DFT results

| Compound | Symmetry | Case | Theory | Remark | Result | lab value |
|---|---|---|---|---|---|---|
| InSb2Se | C2/m, monoclinic | - | r2SCAN+rVV10 | - | volumetric mass density 5.81 g cm⁻³; formation energy with respect to competing phases 63 meV/atom; cohesive energy (E_coh) 3.00 eV/atom | - |
| La2HfSe5 | Pnma, orthorhombic | - | r2SCAN shifted to the HSE06 gap | - | computed blueshift of the absorption onset from the bandgap 0.57 eV; lowest photon energy with direct absorption coefficient α_dir ≥ 10 μm⁻¹ 2.65 eV; α_dir(589 nm) 1.8 per μm; η_max of an ideal 0.5 μm thick solar cell (direct transitions only) 16.7 % | - |
| P63/mmc Mg(0001) on I4/mcm Ta2B(001) | - | - | r2SCAN+rVV10 | - | work of separation per unit area 2.51 J m⁻²; shortest nearest-neighbour distance across the interface 2.89 Å; contact potential difference Φ(Mg) − Φ(Ta2B) -1.16 eV | - |
| Mg2Ir3Al9 | Cmcm, orthorhombic | - | DFT (r2SCAN) | - | V_zz(Mg) -0.06 ×10²¹ V/m²; EFG asymmetry parameter η at the Mg site 0.56; abs(C_Q) for Mg 0.299 MHz; Mg NQR frequency ν_NQR (highest line) 0.085 MHz | - |
| SiC(110) [F-43m] on tetragonal BaTiO3(100) | - | - | r2SCAN+rVV10 with HSE06 band edges | - | barrier height for holes going from SiC to BaTiO3 2.25 eV; barrier height for electrons going from BaTiO3 to SiC 1.19 eV | - |
| MgRuIrSn | F-43m | - | DFT (r2SCAN) | - | E_form -0.32 eV/atom | - |
| RbCo2ScCl8 | C2/m, monoclinic | - | r2SCAN+U+rVV10 | - | cell volume per atom 26.9 Å³/atom | - |
| V2Mo2O11 | R-3m | - | r2SCAN with spin–orbit coupling | The undoped crystal's own electrons and holes change the coefficient by 10 μV/K or more up to 10¹⁸ per cm³ at 600 K and up to 10¹⁹ at 900 K, and the second set's often at heavier doping and lower temperature too. Those values, of which some even have their sign reversed, hang on the gap, and on giving electrons and holes the same relaxation time. r2SCAN usually makes a gap too narrow. HSE06 gives these bands a gap of 1.74 eV | intrinsic a-axis conductivity per unit relaxation time (σ_a/τ) at T = 600 K 0.0016 ×10¹⁸ per Ω m s; intrinsic a-axis conductivity per unit relaxation time (σ_a/τ) at T = 900 K 0.067 ×10¹⁸ per Ω m s; intrinsic σ/τ along c at 600 K 0.00069 ×10¹⁸ per Ω m s; intrinsic σ/τ along c at 900 K 0.021 ×10¹⁸ per Ω m s | - |
| ZnTeO4 | Pbcn, orthorhombic | - | r2SCAN shifted to the HSE06 gap | - | computed blueshift of the absorption onset from the bandgap 0.53 eV; lowest photon energy with direct absorption coefficient α_dir ≥ 10 μm⁻¹ 3.99 eV; α_dir(589 nm) 0.00 per μm; η_max of an ideal 0.5 μm thick solar cell (direct transitions only) 5.8 % | - |
| Y2PdZn4Ga3 | P-4m2, tetragonal | - | DFT (r2SCAN) | - | shear modulus 35.7 GPa; Young modulus 95.0 GPa; Poisson's ratio 0.33; volumetric mass density 7.00 g cm⁻³; bulk modulus under hydrostatic loading 92.9 GPa; Ranganathan–Ostoja-Starzewski anisotropy index 0.20 | - |
| Y3WO6(BO3) | P63 | - | DFT (r2SCAN) | - | splitting of the top two valence bands 0.00 eV | - |
| Sr2SnBi2 | Immm, orthorhombic | - | r2SCAN+rVV10 | - | volumetric mass density 6.92 g cm⁻³; formation energy with respect to competing phases 39 meV/atom; cohesive energy (E_coh) 3.27 eV/atom; density of states at the Fermi energy 0.37 per eV per atom | - |
| PtTe2/HfS3 vdW heterojunction | - | - | HSE06 with r2SCAN's spin-orbit shift | unreliable, as it has next to no gap | computed band gap of HfS3 1.94 eV; computed band gap of PtTe2 0.646 eV | - |
| WFe2Be | Fm-3m | - | DFT (r2SCAN) | - | magnetic moment 0.00 μB per atom | - |
| Ba2CaPd3O6 | Fmmm | - | DFT (r2SCAN) | - | root-mean-square displacement of Ba along one axis at 0 K 0.043 Å; root-mean-square displacement of Ca along one axis at 0 K 0.046 Å; root-mean-square displacement of Pd along one axis at 0 K 0.034 Å; root-mean-square displacement of O along one axis at 0 K 0.058 Å | - |
| Sr2CaPd4As3 | P-4m2, tetragonal | - | DFT (r2SCAN) | - | Bader partial charge averaged over Sr sites 1.41 e; Bader partial charge averaged over Ca sites 1.33 e; Bader partial charge averaged over Pd sites -0.55 e; Bader partial charge averaged over As sites -0.65 e | - |
| Hf6N | P-31m | - | DFT (r2SCAN) | - | cell volume per atom 19.6 Å³/atom | - |
| CsTaCl2F4 | P42/mcm, tetragonal | - | DFT (r2SCAN) | - | splitting of the top two valence bands 0.00 eV | - |
| Ba3P2Se8 | P21/c, monoclinic | - | r2SCAN+rVV10 shifted to the HSE06 gap | - | principal refractive index at 589 nm (25° from a) 2.57; RI at 589 nm (along b) 2.68; 589 nm refractive index for polarization 25° off the c-axis 2.69 | - |
| PtAuSn2 | P-3m1, trigonal | - | DFT (r2SCAN) | - | DOS(E_F) (with SOC) 0.45 per eV per atom | - |
| α-copper indium diselenide | - | +1.6% biaxial strain in the (110) plane | DFT-PBEsol | - | energy relative to the unstrained structure 3.940 meV/atom; average in-plane stress (σ_xx + σ_yy)/2 (tensile > 0) 1.639 GPa | - |
| orthorhombic antiperovskite Ca3GeO | Pnma, orthorhombic | - | r2SCAN with spin–orbit coupling | The undoped crystal's own electrons and holes change the coefficient by 10 μV/K or more up to 10¹⁸ per cm³ at 600 K and up to 10¹⁹ at 900 K, and the second set's often at heavier doping and lower temperature too. Those values hang on the gap, and on giving electrons and holes the same relaxation time. r2SCAN usually makes a gap too narrow. HSE06 gives these bands a gap of 0.65 eV | S_undoped(900 K) with DOS scattering 35 uV/K | - |
| Ge4As2Te7 | R-3m | - | r2SCAN+rVV10 | - | volumetric mass density 6.30 g cm⁻³ | density = 6.3 g/cm³ (trigonal, X-ray density) |
| TcHICl6 | P1 | - | r2SCAN+rVV10 | - | cell volume per atom 27.6 Å³/atom | - |